| Compound | Space group | Case | Method | Remark | Result |
|---|---|---|---|---|---|
| Sc2CoPd | P4/mmm, No. 123 | - | r2SCAN | - | average Bader charge of Sc 1.52 e; average Bader charge of Co -1.28 e; average Bader charge of Pd -1.76 e |
| AuI | P42/ncm | holes | r²SCAN with spin–orbit coupling | - | maximum power factor per unit relaxation time (PF/τ) for Seebeck magnitudes ≥ 100 μV/K at 300 K 3.0 ×10¹⁰ W/(m K² s); maximum power factor per unit relaxation time (PF/τ) for Seebeck magnitudes ≥ 100 μV/K at 600 K 19 ×10¹⁰ W/(m K² s) |
| YAP (YAlO3) | - | interstitial Al | DD-RSH-CAM | further charges may be stable | charge-state transition level (3+/2+) referenced to the VBM 5.79 eV; charge-state transition level (3+/2+) under the CBM 3.15 eV; charge-state transition level (2+/1+) referenced to the VBM 5.83 eV; charge-state transition level (2+/1+) under the CBM 3.10 eV |
| Sc6Se2S | P21/c, No. 14 | - | r2SCAN | - | ħω_p 1.68 eV; root-mean-square Fermi velocity 1.81 ×10⁵ m/s; resistivity–mean free path product (ρλ) 34.7 ×10⁻¹⁶ Ω m²; minimum plasma frequency 1.58 eV; ħω_p (max) 1.82 eV; electrical resistivity times electron mean free path (ρ·λ) for transport along the best axis 30.1 ×10⁻¹⁶ Ω m² |
| Sc3RhIr2Sn3 | P-62m, No. 189 | - | r2SCAN | - | lightness (L*) 74; redness (a*) -1; CIELAB b* (+ yellow, − blue) -1; C* 2 |
| quartz (SiO2) | P3221, No. 154 | complex of a Hf-for-Si substitution and a F interstitial defect | r2SCAN | Hf_Si–F_i(+1) can rearrange into a lower defect; the host may rearrange around Hf_Si–F_i(0); Hf_Si–F_i can rearrange into a lower defect; the host may rearrange around Hf_Si–F_i(+1) | charge-state transition level (1+/0) referenced to the VBM -0.30 eV |
| Y2Mo3O12 | P-421m | Cl on O's site, site 8f at 0.04 0.81 0.1 | r²SCAN with HSE06 band edges | - | unpaired electron count at charge +1 0.00; unpaired electron count at charge 0 1 |
| Cu2MgO4 | I41/amd, No. 141 | - | r2SCAN | - | magnitude of C_Q(Mg) 5.59 MHz; highest nuclear quadrupole resonance frequency of magnesium 1.68 MHz; O-site V_zz -10.9 ×10²¹ V/m²; (V_xx − V_yy)/V_zz at the O site 0.15; magnitude of C_Q(O) 6.74 MHz; highest nuclear quadrupole resonance frequency of oxygen 2.01 MHz |